DFT results

compound; space group; method; POP share of the total hole scattering rate at 900 K (pure crystal) [%]; ratio of the maximum p-type power factor along the best axis to the worst-axis power factor at the same carrier concentration (AMSET, 900 K); maximum p-type power factor along the best axis at 900 K from AMSET [μW/(cm K²)]; AMSET-predicted p-type electrical conductivity at a carrier density of 10¹⁹ cm⁻³ and T = 900 K [S/cm]; μp from AMSET at 900 K and 10¹⁹ holes/cm³ [cm²/(V s)]
magnesium tantalum nitride (Mg₂TaN₃); Cmc2₁, #36; AMSET without the carriers' screening of phonons (r2SCAN's bands fitted to HSE06's, with spin-orbit coupling); 71; 3.4; 12.7; 2; 1